Q: What does r²SCAN+rVV10, from the Fermi surface give for TiS in P6$_3$/mmc?
A: The average plasma frequency is 3.36 eV.

Q: What does r²SCAN+rVV10, from the Fermi surface give for Ca3In4N3 in I4/mmm?
A: The average plasma frequency is 5.39 eV.

Task: estimate the r²SCAN, from the Fermi surface result for CaRu2P2 in I4/mmm.
Answer: average plasma frequency 4.21 eV

Task: estimate the PBE, from the Fermi surface result for RhRuYB$_2$ in Fdd2.
Answer: average plasma frequency 3.28 eV

Task: estimate the r²SCAN, from the Fermi surface result for InPd$_5$S in P4/mmm.
Answer: average plasma frequency 3.26 eV

Q: What does r²SCAN+rVV10, from the Fermi surface give for Sn$_3$Sr$_2$Li in Pmmn?
A: The average plasma frequency is 3.64 eV.

Task: estimate the r²SCAN+rVV10, from the Fermi surface result for NiTa$_3$Se in P4/nmm.
Answer: average plasma frequency 3.24 eV

Task: estimate the r²SCAN, from the Fermi surface result for Bi$_4$Rh$_7$S$_4$ in C2/m.
Answer: average plasma frequency 2.17 eV